Computed values

At the r2SCAN level, Ca6In2ON [Fm-3m, cubic] shows a real part of the dielectric constant at a wavelength of 633 nm of 4.8 and an imaginary permittivity ε″ at 633 nm of 3.0.
According to r2SCAN, Li2Ag4P6O18·2H2O [P-1] has a bulk modulus B0 of 47 GPa.
According to r2SCAN+rVV10, Ag3SnSe4 [I-42m] has a ΔEf of -0.19 eV atom⁻¹.
According to SevenNet-0 (machine-learned potential), Pd2PtCu [P4/mmm, tetragonal] has a min. optical phonon freq. at Γ (imag. as negative) of 76.37 1/cm.